First-principles data

triclinic C12H10O4S2 (space group P-1); r2SCAN+rVV10 shifted to the HSE06 gap; static index of refraction (electronic only): 1.96; high-frequency relative permittivity: 3.85; refractive index n (λ = 589 nm): 2.15; optical birefringence (λ → ∞): 0.743; birefringence value (Δn) at λ = 589 nm: 1.103; photon energy hν at the 1 per micron onset of direct absorption: 2.82 eV